DFT results

According to HSE06 hybrid DFT, RbVO2(SeO4)·3H2O [P21] has a computed E_g of 4.6 eV.
At the r2SCAN meta-GGA level, Ti₅GaSn₃ [P6₃/mcm, no. 193] shows a ⟨V_Bader⟩(Ti) of 12.3 Å³, a ⟨V_Bader⟩(Ga) of 19.3 Å³ and a ⟨V_Bader⟩(Sn) of 27.3 Å³.
At the r²SCAN+rVV10 level, MnNbSe₄ [C2/m, no. 12] shows an elastic stiffness constant C11 of 42.6 GPa, an elastic stiffness constant C12 of 22.9 GPa, an elastic stiffness constant C13 of 24.0 GPa, an elastic stiffness constant C22 of 103 GPa, an elastic stiffness constant C23 of 19.1 GPa and an elastic stiffness constant C33 of 76.1 GPa.
According to r2SCAN meta-GGA, Fe₅Ni₂Pt [I4/mmm, no. 139] has a shear modulus of 37.3 GPa, a Young's modulus of elasticity of 105 GPa, a Poisson's ratio (μ) of 0.41, a theoretical density of 10.1 g cm⁻³, a bulk modulus −V(∂P/∂V) of 191 GPa and an elastic anisotropy (universal index) of 19.
According to r²SCAN+rVV10, a film of WSe₂(0001) on Sr₃V₂O₈(0001) has a work of separation of 0.386 J/m², a minimum atom–atom distance between film and substrate of 3.32 Å and an interface dipole (ID) of 0.427 eV.
According to r2SCAN meta-GGA, Sc₂GaSi [Amm2, no. 38] has an unscreened plasma energy of the conduction electrons of 3.61 eV, a lowest unscreened intraband plasma energy over electric-field directions of 2.17 eV, a first (lowest) plasmon energy of 15.11 eV, an absorptance averaged over the solar spectrum in the opaque limit of 51 %, a daylight transmission at 10 nm thickness of 28 % and a spectral width of the indefinite-permittivity range of 0.00 eV.
According to r2SCAN meta-GGA, the O 1s core level of Gd₂MoO₆ [C2/c, no. 15] (reference: IrO2, in space group 136) has a binding energy with respect to the top of the valence band of 528.42 eV, a core-level shift (CLS) of -1.58 eV, an initial-state contribution to the binding energy shift of -2.80 eV and a final-state contribution to the core-level shift of 1.23 eV.
According to DFT (PBEsol), LaBi (lanthanum bismuthide) [P4/mmm, no. 123] (pressure: 3 GPa) (remark: doubtful) has an average v_F of 3.734 10⁵ m/s.